First-principles data

Task: estimate the DFT-r2SCAN result for ThYN₂ (space group #123) (remark: the crystal is unstable).
Answer: negative of the reaction energy with solid Cu 0.08 eV per Cu atom